DFT results

- monoclinic InSe, free holes: r2SCAN + SOC (PF/τ)_max (300 K) 9.0 ×10¹⁰ W/(m K² s), (PF/τ)_max (600 K) 26 ×10¹⁰ W/(m K² s), (PF/τ)_max (900 K) 44 ×10¹⁰ W/(m K² s)
- Bi2 Ge3 O9 (P63/m, No. 176), free holes: HSE06 + SOC (PF/τ)_max (600 K) 14 ×10¹⁰ W/(m K² s), (PF/τ)_max (900 K) 21 ×10¹⁰ W/(m K² s)
- Ag1 La1 S2 Se1 Sr1 (Cmcm, No. 63), free holes: HSE06 + SOC (PF/τ)_max (300 K) 7.9 ×10¹⁰ W/(m K² s), (PF/τ)_max (600 K) 20 ×10¹⁰ W/(m K² s), (PF/τ)_max (900 K) 31 ×10¹⁰ W/(m K² s)
- Hg2 Mg1 Se3 (Imm2, No. 44), free holes: HSE06 + SOC (PF/τ)_max (300 K) 8.5 ×10¹⁰ W/(m K² s), (PF/τ)_max (600 K) 26 ×10¹⁰ W/(m K² s), (PF/τ)_max (900 K) 48 ×10¹⁰ W/(m K² s)
- In2 S3 Si1 (P-1, No. 2), free holes: HSE06 + SOC (PF/τ)_max (300 K) 5.1 ×10¹⁰ W/(m K² s), (PF/τ)_max (600 K) 12 ×10¹⁰ W/(m K² s), (PF/τ)_max (900 K) 19 ×10¹⁰ W/(m K² s)
- Ba2SrS3 (P-3m1), holes: r2SCAN + SOC maximum S²σ/τ at 300 K for abs(S) ≥ 100 μV/K 18 ×10¹⁰ W/(m K² s)
- Pr2O2S (P-3m1), electrons: r2SCAN + SOC (PF/τ)_max (300 K) 6.6 ×10¹⁰ W/(m K² s), (PF/τ)_max (600 K) 18 ×10¹⁰ W/(m K² s), (PF/τ)_max (900 K) 31 ×10¹⁰ W/(m K² s)
- ordered GeSe0.75S0.25 (P-1, No. 2), free holes: HSE06 + SOC maximum S²σ/τ at 300 K for abs(S) ≥ 100 μV/K 12 ×10¹⁰ W/(m K² s)
- ZnMoO4 (C2/c), electrons: r2SCAN + SOC (PF/τ)_max (300 K) 9.4 ×10¹⁰ W/(m K² s), (PF/τ)_max (600 K) 20 ×10¹⁰ W/(m K² s), (PF/τ)_max (900 K) 27 ×10¹⁰ W/(m K² s)
- FeAsS (P21/c), electrons: r2SCAN + SOC (remark: The undoped crystal's own electrons and holes change the coefficient by 10 μV/K or more up to 10¹⁸ per cm³ at 600 K and up to 10¹⁹ at 900 K, and the second set's often at heavier doping and lower temperature too. Those values hang on the gap, and on giving electrons and holes the same relaxation time. r2SCAN usually makes a gap too narrow) (PF/τ)_max (300 K) 9.0 ×10¹⁰ W/(m K² s), (PF/τ)_max (600 K) 27 ×10¹⁰ W/(m K² s), (PF/τ)_max (900 K) 41 ×10¹⁰ W/(m K² s)
- La1 O7 Y1 Zr2 (Imma, No. 74), free holes: HSE06 + SOC (PF/τ)_max (300 K) 30 ×10¹⁰ W/(m K² s), (PF/τ)_max (600 K) 37 ×10¹⁰ W/(m K² s), (PF/τ)_max (900 K) 36 ×10¹⁰ W/(m K² s)
- O11 Sr1 Ta2 V2 (Cm, No. 8), electron carriers: r2SCAN + SOC (PF/τ)_max (300 K) 4.3 ×10¹⁰ W/(m K² s), (PF/τ)_max (600 K) 11 ×10¹⁰ W/(m K² s), (PF/τ)_max (900 K) 18 ×10¹⁰ W/(m K² s)